| Compound | Symmetry | System | Theory | Remark | Result |
|---|---|---|---|---|---|
| 2H-MoS2 | P63/mmc | Nb on Mo's site next to a vacancy of S | HSE06 | shallow levels aren't counted | highest stable charge state 0 e; lowest stable net charge -2 e |
| Sr2Ca2Bi2O | I4/mmm | - | HSE06+SOC | - | undoped Seebeck coefficient at 600 K in the density-of-states scattering model -245 uV/K; undoped Seebeck coefficient at 900 K in the density-of-states scattering model -191 uV/K |
| Fe2Ni intermetallic | No. 164 | -2% biaxial strain in the (11-20) plane | PBEsol | - | unit-cell edge length a 3.914 angstrom; c 2.368 angstrom; ρ 8.868 g cm⁻³; avg. NN distance rNN 2.353 angstrom; distance from iron to the closest atom in its first coordination shell 2.345 angstrom; maximum distance from Fe to its first-shell neighbors 2.446 angstrom |
| L12 TaRh3 | - | -2.4% uniaxial strain along [001] | PBEsol | - | frequency of the lowest Γ-point optical mode (negative values denote imaginary frequencies) 129.2 cm-1 |